Crystal; Symmetry; Method; Result
tetragonal LiErO₂; -; PBE; "D_calc 6.79 g/cm³; energy relative to competing phases 16 meV per atom"
CoPa₂O₆; No. 164; r²SCAN+U; "modulus of elasticity in shear 66 GPa; Young modulus 177 GPa"